Computed values

Ag2ZnScF7 (space group Imm2, orthorhombic) / r2SCAN / CBM effective mass 0.59 m₀
Ba3Ag2Zn2P4 (space group P-3m1, trigonal) / r²SCAN+rVV10 / average volume of barium atoms by Bader partitioning 26.1 Å3 / average volume of silver atoms by Bader partitioning 21.9 Å3 / average volume of zinc atoms by Bader partitioning 16.2 Å3 / average volume of phosphorus atoms by Bader partitioning 28.0 Å3
Be2CuAlTe4 (space group I-42m), at 3 GPa / PET-OMat-S (machine-learned potential) / min. optical phonon freq. at Γ (imag. as negative) 68.58 1/cm
amorphous Ge–Te–Se (34 at.% Ge, 16 at.% Te and 50 at.% Se) / r²SCAN+rVV10 (remark: a learned potential made the glass) / density 4.55 g/cm3
P-31m Ta2N(11-2-1) on I4/mmm SrO2(001) / r²SCAN+rVV10 (remark: this method failed a lab check: work of separation) / work of separation W_sep 6.33 J m⁻²
chalcopyrite silver gallium sulfide (space group I-42d, tetragonal), Ag on the Ga site / DD-RSH-CAM (remark: further charges may be stable) / (-/0) charge transition level above the VBM 0.86 eV / (-/0) charge transition level below the CBM 1.97 eV / (2-/-) charge transition level above the VBM 1.44 eV / (2-/-) charge transition level below the CBM 1.39 eV
CaMn2As2(11-21) surface (space group P-3m1, trigonal), Mn termination above As, from the bulk band edges / HSE06 / surface IP 4.6 eV
Sc6Ni5Ge (space group Cmmm) / r2SCAN / absorptive part of the interband relative permittivity at 0.5 eV 72 / absorptive part of the interband relative permittivity at 0.75 eV 32 / absorptive part of the interband relative permittivity at 1 eV 15 / absorptive part of the interband relative permittivity at 1.25 eV 8.3 / absorptive part of the interband relative permittivity at 1.5 eV 5.8 / absorptive part of the interband relative permittivity at 2 eV 8.4